With hybrid DFT (HSE06), we obtain for an aluminum antisite on the silicon site in kyanite (Al2SiO5) (lattice site 2i, frac. coords [0.31, 0.29, 0.67]) (remark: further charges may be stable) a photoluminescence linewidth at 300 K for recombination of a conduction-band electron with the defect in charge state 0 of 0.85 eV. With DFT (r2SCAN), we obtain for Sc4ZrPd5 (space group P4/mmm, #123) a bulk modulus (K) of 125 GPa.